Computed values

Y3Ag2Au (P4/mmm, no. 123) by DFT-r2SCAN => volume of the unit cell (Z = 1) 141.2 Å³, volume per atom 23.54 Å³
SnTi3S8 (P-4) by SevenNet-0 (machine-learned potential) => volume of the unit cell (12 atoms) 339.3 Å³
ordered AuCl0.5I0.5 (Amm2, no. 38) by PBE+D3(BJ) => volume of the unit cell (8 atoms) 213.6 Å³
CaCuBN (P4/nmm, no. 129) by DFT-r2SCAN => volume of the unit cell 98.14 Å³, number of formula units Z 2
CdNiOS (P4/nmm, no. 129) by BLYP => volume of the unit cell 137.6 Å³, number of formula units Z 2
FeCoSi (P3m1, no. 156) by DFT-r2SCAN => volume of the unit cell 64.14 Å³, number of atoms in the cell 6
InAlO3 (R3c, no. 161) by PBE+D3 => volume of the unit cell (hexagonal axes) 313.2 Å³, number of formula units Z 6
KMgLaMoO6 (F-43m, no. 216) by PET-OMat-S+D3(BJ) (machine-learned potential) => volume of the unit cell (Z = 4) 491.1 Å³, volume per atom 12.28 Å³
Fe5Ge2Si (Fmmm, no. 69) by DFT-PBEsol (remark: not the ground state) => volume of the unit cell (Z = 4) 351.6 Å³
HfZrCrMn3 (R3m) by DFT-PBEsol => volume of the unit cell (hexagonal axes, 18 atoms) 250.9 Å³
CsVTeO6 (Ima2, no. 46) by DFT-r2SCAN => volume of the unit cell 513.7 Å³, number of formula units Z 4, volume per atom 14.27 Å³
PbCu2O3 (Cmmm, no. 65) by DFT-r2SCAN => volume of the unit cell (Z = 2) 164.1 Å³
Cu3GaAl8O15 (Cm, no. 8) by DFT-r2SCAN => volume of the unit cell (Z = 2) 524.3 Å³, volume per atom 9.710 Å³
alpha-copper indium diselenide by DFT-PBEsol => volume of the unit cell 386.1 Å³, number of atoms in the cell 16
Ca4Ag5Zn2 (P2/m, no. 10) by DFT-r2SCAN => volume of the unit cell 258.8 Å³, number of formula units Z 1
In3AlSe6 (R3) by DFT-HSE06 => volume of the unit cell (hexagonal axes) 726.9 Å³, number of atoms in the cell 30
chromium silicon telluride (CrSiTe3) (R-3, no. 148) by r2SCAN+rVV10 => volume of the unit cell (hexagonal axes, Z = 6) 840.6 Å³, volume per atom 28.02 Å³
Mg3MnO4 (Cmmm, no. 65) by PET-OMat-S (machine-learned potential) => volume of the unit cell 162.0 Å³, number of atoms in the cell 16
Cs2KNp3O12 (R-3m, no. 166) by DFT-r2SCAN => volume of the unit cell (hexagonal axes, Z = 3) 1018 Å³
magnesium telluride (MgTe) (Fm-3m, no. 225) by DFT-r2SCAN => volume of the unit cell 210.0 Å³, number of formula units Z 4
NaLi3Nb8O22 (P1) by r2SCANh => volume of the unit cell 410.0 Å³, number of atoms in the cell 34
Cu2SSe (P3m1) by DFT-PBEsol => volume of the unit cell 210.1 Å³, number of atoms in the cell 12
Ge2S3F2 (C2221) by r2SCAN+rVV10 => volume of the unit cell (28 atoms) 627.5 Å³
Er2CdGe2 (P4/mbm, no. 127) by DFT-r2SCAN => volume of the unit cell (Z = 2) 215.7 Å³